First-principles data

Within r2SCAN, La2Rh3CuGe4 (space group P-4m2) is found to have a formation energy of -0.81 eV/atom. Within r2SCAN+rVV10, RbAgThS3 (space group Cmcm, No. 63) is found to have a formation energy of -1.64 eV/atom. V2O4F (space group Cm, No. 8) was studied in r2SCAN+U+rVV10, where its formation energy equals -2.41 eV/atom. silicon monoselenide (space group P-4m2, No. 115) was studied in r2SCAN+rVV10, where its formation energy equals -0.31 eV/atom. Within r2SCAN, MnSn (space group P6_3/mmc, No. 194) is found to have a formation energy of 0.01 eV/atom. Within r2SCAN+rVV10, Tl2HgSiS4 (space group I-42m) is found to have a formation energy of -0.56 eV/atom. Within r2SCAN+rVV10, La4PtSeS2 (space group P2/m) is found to have a formation energy of -2.06 eV/atom. Cs2MnF2I4 (space group I4/mmm) was studied in GAM (remark: doubtful: it includes the strain energy of another functional's geometry), where its formation energy equals -1.46 eV/atom.